DFT results

SrLaCu2As2 (P-3m1) by vdW-DF3-opt2 → unit cell volume 129.8 Å³, number of formula units Z 1, volume per atom 21.63 Å³
CaRh4As3 (P4/mmm, No. 123) by r2SCAN → unit cell volume 135.0 Å³, number of atoms in the cell 8, volume per atom 16.87 Å³
Cu2CdGeSe2Te2 (P1, No. 1) by r2SCAN → unit cell volume (8 atoms) 206.4 Å³, volume per atom 25.80 Å³
LiCo2Ge (Fm-3m, No. 225) by r2SCAN → unit cell volume 172.3 Å³, number of atoms in the cell 16, volume per atom 10.77 Å³
Cu2GaBTe4 (I-4, No. 82) by r2SCAN+rVV10 → unit cell volume 386.1 Å³, number of formula units Z 2
Cd3Zn2Te5 (Imm2) by r2SCAN → unit cell volume (20 atoms) 648.3 Å³
FeRhS4 (P21/c, No. 14) by r2SCAN → unit cell volume 170.8 Å³, number of atoms in the cell 12
NaSrCu2F7 (C2/c, No. 15) by r2SCAN → unit cell volume 580.8 Å³, number of formula units Z 4
RhPS (Pca21, No. 29) by r2SCAN → unit cell volume (12 atoms) 181.9 Å³
ScIr3B2 (P6/mmm, No. 191) by r2SCAN → unit cell volume (6 atoms) 77.10 Å³, volume per atom 12.85 Å³
Sr3Ti2ZrO9 (P4/mmm, No. 123) by SevenNet-l3i5 (machine-learned potential) → unit cell volume (15 atoms) 197.8 Å³, volume per atom 13.18 Å³
Mg3NiPd2Ga3 (P-62m, No. 189) by r2SCAN → unit cell volume (Z = 1) 140.7 Å³, volume per atom 15.63 Å³